Computed values

r2SCAN+rVV10 gives elpasolite Cs2NaScF6 in Fm-3m a cell volume V of 669.6 Å³ and a number of formula units Z of 4. r²SCAN predicts that LaPt4Ag in F-43m has a cell volume V of 445.5 Å³ and a number of atoms in the cell of 24. PET-OMAD-S (machine-learned potential) predicts that ideal beta-cristobalite germanium oxide has a cell volume V of 501.2 Å³, a number of formula units Z of 8 and a volume per atom of 20.88 Å³. MACE-MPA-0 (machine-learned potential) predicts that Gd3GaO (gadolinium gallium oxide) in Pm-3m (remark: not the ground state) has a cell volume V of 110.2 Å³ and a number of formula units Z of 1. PBE gives Ta (tantalum metal) in Im-3m a cell volume V (2 atoms) of 36.35 Å³. PBE+U gives PrVNbO6 (praseodymium vanadium niobium oxide) in C2 a cell volume V (36 atoms) of 475.6 Å³. HSE06 gives AgAlTe2 (silver aluminium telluride) in I-42d a cell volume V (16 atoms) of 492.4 Å³. r²SCAN predicts that InGa2Al3Sb6 (indium gallium aluminum antimonide) in P3m1 has a cell volume V (Z = 1) of 362.0 Å³ and a volume per atom of 30.17 Å³.